DFT results

crystal & space group & case & method & cleaving energy [J/m^2] \\
\hline
In$_2$SeS & P6$_3$mc & sheet, number of layers: 4 & PET-OMat-S+D3(BJ) (machine-learned potential) & 0.33 \\